Formula  Symmetry  Functional  Result
KN3  R-3m  LDA  single-crystal elastic constant C44 -2.32 GPa
MgCdZn2Se4  I-42m  PET-OMAD-S (machine-learned potential)  single-crystal elastic constant C44 27.31 GPa; highest zone-center phonon frequency of the computed cell 299.3 1/cm; isotropic Poisson ratio (VRH) 0.336; aggregate compressional wave velocity VP 4.083 km s⁻¹; transverse acoustic velocity vT in polycrystalline form 2.031 km s⁻¹; Debye temperature from elastic constants 233.2 K